Calculated properties

With r2SCAN+rVV10, we obtain for CaHBO3 [P21] a total magnetic moment of 0.00 μB per formula unit.